formula  space group  method  result
Y₄Ni₃Ga  Pmm2  r2SCAN meta-GGA  ħω_p (intraband, unscreened) 3.02 eV; lowest unscreened intraband plasma energy over electric-field directions 1.68 eV; lowest-energy plasmon 13.35 eV; Q_LSP (−ε′/ε″) at 633 nm 0.29; solar-weighted absorptance of an optically thick sample 39 %; visible light transmission (VLT) through a 10 nm film 28 %
BaRu₂Al₉  P6/mmm  r2SCAN meta-GGA  ħω_p (intraband, unscreened) 3.73 eV; lowest unscreened intraband plasma energy over electric-field directions 3.21 eV; lowest-energy plasmon 13.70 eV; solar-weighted absorptance of an optically thick sample 48 %; visible light transmission (VLT) through a 10 nm film 21 %; energy width ΔE of the hyperbolic window 0.00 eV
La2ScAg2  P4/mbm  r2SCAN meta-GGA  ħω_p (intraband, unscreened) 2.47 eV; lowest unscreened intraband plasma energy over electric-field directions 2.38 eV; lowest-energy plasmon 11.21 eV; Q_LSP (−ε′/ε″) at 633 nm 0.48; solar-weighted absorptance of an optically thick sample 38 %; visible light transmission (VLT) through a 10 nm film 40 %
Sr₆RhAu  C2/m  r2SCAN+rVV10  ħω_p (intraband, unscreened) 2.29 eV; lowest unscreened intraband plasma energy over electric-field directions 2.12 eV; lowest-energy plasmon 4.37 eV; optical transparency window width ΔE above the plasmon 0.00 eV; Q_LSP (−ε′/ε″) at 633 nm 0.78; solar-weighted absorptance of an optically thick sample 40 %